Ga in P-1 / DFT-r2SCAN / ρ × λ (worst axis): 7.76 ×10⁻¹⁶ Ω m²
HfO2 in Pbcn / DFT-r2SCAN / elastic tensor component C$_{44}$: 65.1 GPa / elastic tensor component C$_{55}$: 110 GPa / elastic tensor component C$_{66}$: 108 GPa
BaPt$_{4}$Si$_{4}$ (barium platinum silicide) in I4/m, No. 87, (100) facet, 4.2 Å thin film / DFT-r2SCAN / mean nearest-neighbour distance: 2.462 Å / film thickness (nucleus to nucleus): 2.928 Å / closest atom–atom distance: 2.339 Å
TaSi$_{2}$ (tantalum silicide) in I4/mmm, No. 139 / DFT-r2SCAN / resistivity ρ$_{a}$ at T = 300 K: 8.9 μΩ-cm / c-axis resistivity at 300 K: 12 μΩ-cm; vs measured: TaSi2 (CrSi2 type, P6222): resistivity = 40.1 μΩ cm (single crystal, in the basal plane, 298 K); TaSi2 (P6222): resistivity = 20.2 μΩ cm (single crystal, along c, 293 K)
LiAcNH in P4/nmm, No. 129 / DFT-r2SCAN / Ac 6d orbital occupancy per atom: 1.6 / mean energy of the filled actinium 6d states measured from the valence band edge: -2.26 eV / Ac 5f orbital occupancy per atom: 0.5 / mean energy of the filled actinium 5f states measured from the valence band edge: -2.18 eV / N 2p orbital occupancy per atom: 4.0 / mean energy of the filled nitrogen 2p states measured from the valence band edge: -1.32 eV
Nb$_{2}$RhAu$_{2}$ intermetallic in Immm, No. 71 / DFT-r2SCAN / energy width ΔE of the hyperbolic window: 0.00 eV / mean interband ε″ (800–2500 nm): 44
KLiFe2P2 in P4mm / DFT-HSE06 / calculated bandgap energy: 0.56 eV
LaCu$_{2}$P$_{2}$ (lanthanum copper phosphide) in I4/mmm, No. 139 / DFT-r2SCAN / bulk modulus B: 103 GPa
Hg$_{4}$STe$_{3}$ in Cm, No. 8, lattice fixed to that of Cd$_{4}$STe$_{3}$ / DFT-PBEsol / lowest q = 0 optical phonon frequency ν$_{opt}$ (minus sign if imaginary): 14.97 cm^-1
α-VO(SO$_{4}$), (001) facet, outermost layer O, subsurface 4 O, from the bulk band edges / DFT-HSE06 / valence band maximum below the vacuum level: 8.13 eV
BaCuCrTe3 in P21/m, at 300 K / r2SCAN+rVV10 / upper cut-off frequency enclosing 50% of the integrated spectral thermal conductivity κ(ω) for 100 nm grains: 42 cm^-1 / upper cut-off frequency enclosing 90% of the integrated spectral thermal conductivity κ(ω) for 100 nm grains: 93 cm^-1
K$_{3}$La$_{3}$ZrSe$_{8}$ (potassium lanthanum zirconium selenide) in R$\bar{3}$m, No. 166 / r2SCAN+rVV10 / K 3p orbital occupancy per atom: 6.0 / mean energy of the filled potassium 3p states measured from the valence band edge: -12.88 eV / La 5d orbital occupancy per atom: 1.7 / La 4f orbital occupancy per atom: 0.2 / mean energy of the filled lanthanum 4f states measured from the valence band edge: -0.75 eV / Zr 4d orbital occupancy per atom: 2.5
V$_{5}$Zn intermetallic in C2/m, No. 12 / DFT-r2SCAN / ρ × λ (worst axis): 18.4 ×10⁻¹⁶ Ω m²
MgZn$_{3}$S$_{4}$ (magnesium zinc sulfide) in Pm, No. 6, p-type carriers / HSE06 + spin-orbit coupling / maximum PF/τ at 300 K: 11 ×10¹⁰ W/(m K² s) / maximum PF/τ at 600 K: 34 ×10¹⁰ W/(m K² s) / maximum PF/τ at 900 K: 57 ×10¹⁰ W/(m K² s)
β-B$_{3}$Si, bromine-for-boron substitution (site 4 of 4), substitution level 1/48 / DFT-HSE06 / unit-cell parameter a: 8.509 Å / lattice parameter b: 12.50 Å / lattice parameter c: 6.275 Å / ⟨d$_{NN}$⟩ (dopant site, 6-fold coordination): 2.368 Å / relative change in mean atomic volume: 3.056 %
K2Zn2O3 in P21/c / DFT-HSE06 / calculated lowest direct bandgap: 3.15 eV / calculated band gap in the presence of spin-orbit coupling: 3.15 eV
HoTiGe in P4/nmm / DFT-r2SCAN / bulk modulus B: 95 GPa
Sr$_{2}$Pt$_{3}$AgIn$_{4}$ intermetallic in P$\bar{4}$m2, No. 115 / DFT-r2SCAN / real dielectric function ε$_{1}$(633 nm): -9.3 / imaginary part of the dielectric function at 633 nm: 13
BiSbTe$_{2}$S in R3m, No. 160, conduction electrons / r2SCAN + spin-orbit coupling (remark: The undoped crystal's own electrons and holes change the coefficient by 10 μV/K or more up to 10¹⁸ per cm³ at 300 K, up to 10¹⁹ at 600 K and up to 10¹⁹ at 900 K, and the second set's often at heavier doping and lower temperature too. Those values hang on the gap, and on giving electrons and holes the same relaxation time. r2SCAN usually makes a gap too narrow. HSE06 gives these bands a gap of 0.05 eV) / maximum power factor per unit relaxation time (PF/τ) for Seebeck magnitudes ≥ 100 μV/K at 600 K: 7.9 ×10¹⁰ W/(m K² s) / maximum power factor per unit relaxation time (PF/τ) for Seebeck magnitudes ≥ 100 μV/K at 900 K: 18 ×10¹⁰ W/(m K² s)
Ba$_{4}$Pd$_{4}$In intermetallic in P4$_{2}$/n, No. 86 / DFT-r2SCAN / density of states at the Fermi energy: 0.60 per eV per atom
Sc$_{4}$CoPd$_{2}$Zn intermetallic in R$\bar{3}$m, No. 166 / DFT-r2SCAN / first-neighbor distance r(Sc–Co): 2.75 Å / first-neighbor distance r(Sc–Pd): 2.79 Å / first-neighbor distance r(Sc–Zn): 2.86 Å
beta-Ga$_{2}$O$_{3}$, defect pair of a carbon-for-oxygen substitution and a carbon-for-oxygen substitution / DFT-HSE06 (remark: C_O–C_O(+6) may not be converged; the host may rearrange around C_O–C_O(+6); shallow levels aren't counted) / upper limit of the stable charge-state range: 6 e
CsTlF$_{2}$ (cesium thallium fluoride) in C2/m, No. 12 / r2SCAN shifted to the HSE06 gap / lowest photon energy with direct absorption coefficient α$_{dir}$ ≥ 1 μm⁻¹: 4.86 eV / calculated offset of the absorption onset above the band gap: 0.13 eV / lowest photon energy with direct absorption coefficient α$_{dir}$ ≥ 10 μm⁻¹: 5.05 eV / direct absorption coefficient at 589 nm: 0.00 per μm / limiting efficiency of a 0.5-micrometre-thick solar cell based on the direct absorption spectrum: 0.0 %
SrGe (strontium germanide) in P2$_{1}$/c, No. 14 / DFT-r2SCAN / magnetic moment: 0.00 Bohr magnetons per atom
LaZrTa$_{3}$O$_{11}$ (lanthanum zirconium tantalum oxide) in C2, No. 5 / DFT-r2SCAN / elastic tensor component C$_{11}$: 206 GPa / elastic tensor component C$_{12}$: 156 GPa / elastic tensor component C$_{13}$: 116 GPa / elastic tensor component C$_{22}$: 229 GPa / elastic tensor component C$_{23}$: 114 GPa / elastic tensor component C$_{33}$: 376 GPa
Ba$_{3}$OS$_{2}$ in P$\bar{3}$m1, No. 164, uniaxial [1$\bar{1}$00] strain of +2.4% / B1WC / calculated bandgap energy: 3.00 eV
AuCrO$_{4}$ (gold chromium oxide) in P2$_{1}$/m, No. 11 / r2SCAN+U / first-neighbor distance r(Cr–O): 1.59 Å / first-neighbor distance r(Au–O): 2.04 Å
Al$_{3}$NP$_{2}$ in P6$_{3}$mc, No. 186, 7.5 GPa / BLYP / atomic volume: 16.8 Å³ per atom
BaSe (barium selenide) in Pm$\bar{3}$m, No. 221 / WC / effective mass of electrons: 0.29 m_e
Cr$_{3}$Ni$_{12}$Al intermetallic in P4/mmm, No. 123 / DFT-r2SCAN / logarithmic volume derivative of the magnetic moment: 2.10 / B: 195 GPa
Pd$_{2}$Pt$_{3}$Zn$_{2}$ intermetallic in C2/m, No. 12 / DFT-r2SCAN / real dielectric function ε$_{1}$(633 nm): -13 / imaginary part of the dielectric function at 633 nm: 20
Ca3Al2As4 in C2/c, holes / HSE06 + spin-orbit coupling / Seebeck coefficient at 300 K and a carrier concentration of 1e+18 cm⁻³: 364 μV/K / Seebeck coefficient at 300 K and a carrier concentration of 1e+19 cm⁻³: 179 μV/K / Seebeck coefficient at 300 K and a carrier concentration of 1e+20 cm⁻³: 57 μV/K